compound & space group & functional & result \\
\hline
HfPdAg & P4/nmm & r²SCAN & interband ε2 (3 eV) 14; interband ε2 (5 eV) 13 \\
SrCaCuAs$_{2}$ & Cmc2$_{1}$ & r²SCAN & interband ε2 (0.5 eV) 21; interband ε2 (0.75 eV) 18; interband ε2 (1 eV) 7.7; interband ε2 (1.25 eV) 3.1; interband ε2 (1.5 eV) 2.4; interband ε2 (2 eV) 2.3 \\